Compound; Space group; Method; Result
Y₂ScInS₆; R3, rhombohedral; DFT-HSE06; "electronic permittivity 6.13; refractive index 2.48; birefringence 0.007; reflectance below the gap 0.180; electronic polarisability 35.4 Å³ per formula unit"
Ba₂PrSbO₆; R3̄, rhombohedral; DFT-r2SCAN; "electronic permittivity 4.02; ionic permittivity 18.2; refractive index 2.01; birefringence 0.020; reflectance below the gap 0.112; electronic polarisability 19.2 Å³ per formula unit"
Mo₂O₃ (molybdenum(III) oxide); R3̄c, rhombohedral; r2SCAN+U and HSE06; "electronic permittivity 6.89; ionic permittivity 4.59; refractive index 2.62; birefringence 0.014; reflectance below the gap 0.201; electronic polarisability 9.52 Å³ per formula unit"
Nd₂TiO₅; Pnma, orthorhombic; DFT-r2SCAN; "electronic permittivity 4.21; ionic permittivity 12.8; refractive index 2.05; birefringence 0.040; reflectance below the gap 0.119; electronic polarisability 14.6 Å³ per formula unit"
weberite-type Ag₂MgGaF₇; -; DFT-HSE06; "electronic permittivity 2.34; refractive index 1.53; birefringence 0.013; reflectance below the gap 0.044; electronic polarisability 10.5 Å³ per formula unit"
Er3CuSnS7; P63; DFT-r2SCAN; "electronic permittivity 7.15; ionic permittivity 8.48; refractive index 2.67; birefringence 0.006; reflectance below the gap 0.208; electronic polarisability 40.2 Å³ per formula unit"
Sr₂RhRuO₈; P1, triclinic; DFT-HSE06; "electronic permittivity 6.10; refractive index 2.47; birefringence 1.257; reflectance below the gap 0.179; electronic polarisability 26.1 Å³ per formula unit"
BeSiP2; I-42d; DFT-HSE06; "electronic permittivity 8.32; refractive index 2.88; birefringence 0.013; reflectance below the gap 0.235; electronic polarisability 11.3 Å³ per formula unit"